Computed values

## Heusler ScNi2Ga
r2SCAN results
bulk resistivity at room temperature: 20 μΩ·cm

## La2TeS (R-3m)
PBEsol results
bulk resistivity at room temperature: 37 μΩ·cm

## SrAg2Al5 (Immm)
r2SCAN results
bulk resistivity at room temperature: 13 μΩ·cm

## Ni2BeSi2 (P-3m1)
r2SCAN results
bulk resistivity at room temperature: 7 μΩ·cm